DFT results

r²SCAN+rVV10 with HSE06 band edges predicts that P63/mmc Ti(0001) on F-43m BAs(111)B (remark: this method failed a lab check: a barrier's change between two metals on one substrate) has an electron barrier height of 1.01 eV and a hole barrier height of 0.743 eV.